Computed values

- La₂Au₄Ga₃Bi (P-4m2, #115): DFT (r2SCAN) resistivity times mean free path along worst axis 25.7 ×10⁻¹⁶ Ω m²
- PdSe₂S₂ (P-1, #2): DFT (r2SCAN) colour CIELAB (L*) 71, colour CIELAB (a*) 6, colour CIELAB (b*) 7, colour CIELAB (C*) 9
- Sr2MgSb2 (Cmc21): DFT (r2SCAN) formation energy -1.13 eV per atom
- amorphous In75Zn13Ge12 oxide: r2SCAN+rVV10 (remark: a learned potential made the glass) Cahill-Pohl minimum thermal conductivity at 300 K 0.88 W/(m K), Cahill-Pohl minimum thermal conductivity at high temperature 0.97 W/(m K), longitudinal speed of sound 4.84 km/s, transverse speed of sound 2.43 km/s
- RbFeSe₂ (C2/c, #15): r2SCAN+rVV10 volume 29.0 Å³ per atom
- ThH₂Po (Pmmn, #59): r2SCAN shifted to the HSE06 gap calculated onset above band gap 0.57 eV, onset of direct absorption at 10 per μm 2.17 eV, direct absorption at 589 nm 5.7 per μm, efficiency of an ideal solar cell 0.5 μm thick by direct absorption 19.5 %
- Ca₄MgTe₅ (R-3m, #166), at 3 GPa: GW (G₀W₀@PBE) calculated band gap 2.43 eV
- Ba₂MgBiSb (Cmc2₁, #36), lithium-for-magnesium substitution: DD-RSH-CAM transition level above valence band (0/-1) 0.02 eV, transition level below conduction band (0/-1) 1.23 eV
- vanadium pentoxide (Cc, #9): DFT (r2SCAN) isochoric specific heat at 298 K 0.688 J/(g K)
- half-Heusler HfRuSb: PBEsol with spin–orbit coupling superconducting temperature at other mu star (0.10) 3.7 K, superconducting temperature at other mu star (0.16) 1.6 K
- GeSiTe₃ (P-31m, #162): r2SCAN+rVV10 bulk modulus 31 GPa
- terbium disulfide (P2₁/c, #14): DFT (r2SCAN) mean on site force constant (Tb) 123 N/m, mean on site force constant (S) 122 N/m
- TiNb3C2N2 (I4/mmm), (100) surface, 6.6 Å film: DFT (r2SCAN) density of states within about 0.2 eV of the Fermi level 0.401 states/eV per atom
- Cs₃(NH₃)₄F₃ (I-43d, #220): DFT (r2SCAN) largest shear thickness coupling k2 0.4 %, largest clamped film e31f 0.06 C/m², largest harvesting figure 0.06 GPa
- Mg₄Ga₂N (I4₁/amd, #141), neutral nitrogen self-interstitial, 28-atom cell, from the pure elements: revTPSS (remark: doubtful: it includes the strain energy of another functional's geometry) formation energy -0.28 eV
- RbCaVBr₆ (P312, #149): r2SCAN with spin–orbit coupling orbital moments (spins along c, V) 0.008 μB, orbital moments (spins along [1 −1 0], V) -0.033 μB